First-principles data

Sr3CaNi (space group Pm-3m, cubic) / r2SCAN / density of states at the Fermi level: 0.65 per eV per atom